{"formula": "Bi3Ba4SbO12", "sg": "C2/m, No. 12", "case": "holes", "xc": "r2SCAN with spin–orbit coupling", "remark": "The undoped crystal's own electrons and holes change the coefficient by 10 μV/K or more up to 10¹⁸ per cm³ at 900 K, and the second set's often at heavier doping and lower temperature too. Those values hang on the gap, and on giving electrons and holes the same relaxation time. r2SCAN usually makes a gap too narrow. HSE06 gives these bands a gap of 1.33 eV", "maximum power factor per unit relaxation time (PF/τ) at room temperature [×10¹⁰ W/(m K² s)]": 24, "maximum power factor per unit relaxation time (PF/τ) at 600 K [×10¹⁰ W/(m K² s)]": 48, "maximum power factor per unit relaxation time (PF/τ) at 900 K [×10¹⁰ W/(m K² s)]": 61}
{"formula": "Nb4ScB6P2(10-15) surface", "sg": "P-6m2, No. 187", "xc": "r2SCAN meta-GGA", "γ_surf [J m⁻²]": 2.33}